First-principles data

crystal  space group  method  result
Cs<sub>2</sub>PbF<sub>6</sub>  Fm-3m  r²SCAN  unit cell volume (36 atoms) 790.1 Å³; volume per atom 21.95 Å³
KRuP  P4/nmm  r²SCAN  unit cell volume (6 atoms) 168.7 Å³
BaPb<sub>2</sub>Sn<sub>3</sub>O<sub>9</sub>  P4/mmm  MACE-MPA-0 (machine-learned potential)  unit cell volume 213.1 Å³; number of formula units Z 1
HgZnSeTe  R3m  Stillinger-Weber (force field)  unit cell volume (hexagonal axes) 332.3 Å³; number of atoms in the cell 12
Sr<sub>3</sub>ZrTi<sub>2</sub>O<sub>9</sub>  P4/mmm  PBE  cell volume V 195.6 Å³; number of formula units Z 1
L12 LaPd<sub>3</sub>  -  PBEsol  unit cell volume (4 atoms) 71.84 Å³; volume per atom 17.96 Å³
BaSrNb<sub>2</sub>O<sub>6</sub>  Fm-3m  PBEsol  unit cell volume 531.9 Å³; number of formula units Z 4
GaAl<sub>2</sub>SbAs<sub>2</sub>  P3m1  PET-MAD-S 1.6 (machine-learned potential)  cell volume 150.2 Å³; number of atoms in the cell 6
Ta<sub>4</sub>GeP<sub>3</sub>  C2  r²SCAN  volume of the unit cell 259.1 Å³; number of atoms in the cell 16; volume per atom 16.19 Å³
HfSiC2  P3m1  MACE-MPA-0+D3(BJ) (machine-learned potential)  cell volume V 104.1 Å³; number of formula units Z 2; volume per atom 13.01 Å³
Ca2InS2I3  C2/m  r²SCAN  unit cell volume 1172 Å³; number of atoms in the cell 32; volume per atom 36.61 Å³
NaCu<sub>2</sub>PSe<sub>3</sub>S  Cm  HSE06  unit cell volume 348.4 Å³; number of formula units Z 2; volume per atom 21.78 Å³